{"formula": "TaNbO5", "sg": "P4/nmm", "xc": "TM", "volume of the conventional unit cell [Å³]": 198.4, "number of formula units Z": 2, "volume per atom [Å³]": 14.17}
{"formula": "LaTa2Al4", "sg": "I4/mmm, #139", "xc": "r2SCAN", "volume of the conventional unit cell (Z = 2) [Å³]": 270.1, "volume per atom [Å³]": 19.29}
{"formula": "copper germanide", "sg": "Pm-3m, #221", "xc": "r2SCAN", "volume of the conventional unit cell (4 atoms) [Å³]": 49.50}
{"formula": "HfSnS4", "sg": "I-4m2", "xc": "PBE", "volume of the conventional unit cell [Å³]": 312.6, "number of formula units Z": 2}
{"formula": "InGeP", "sg": "P63mc", "xc": "PBEsol", "volume of the conventional unit cell (6 atoms) [Å³]": 126.0}
{"formula": "Bi2TiWO8", "sg": "C2, #5", "xc": "PBE", "volume of the conventional unit cell [Å³]": 319.1, "number of atoms in the cell": 24}
{"formula": "lithium indium diselenide", "sg": "R3m, #160", "xc": "PBE", "volume of the conventional unit cell (hexagonal axes) [Å³]": 324.3, "number of atoms in the cell": 12}
{"formula": "BaSrPrSbO6", "sg": "F-43m, #216", "xc": "SevenNet-l3i5 (machine-learned potential)", "volume of the conventional unit cell (40 atoms) [Å³]": 649.0}
{"formula": "Hf2ZrSiO8", "sg": "P-42m, #111", "xc": "r2SCAN", "volume of the conventional unit cell (Z = 1) [Å³]": 124.8}
{"formula": "MnCo3Fe2Ni2", "sg": "P-4m2, #115", "xc": "r2SCAN", "remark": "not the ground state; doubtful", "volume of the conventional unit cell [Å³]": 91.11, "number of formula units Z": 1}
{"formula": "Gd2VO2Se2", "sg": "C2/m", "xc": "r2SCAN", "volume of the conventional unit cell (14 atoms) [Å³]": 255.8}
{"formula": "Li4PCl", "sg": "R-3m, #166", "xc": "PBE", "volume of the conventional unit cell (hexagonal axes) [Å³]": 335.4, "number of formula units Z": 3, "volume per atom [Å³]": 18.63}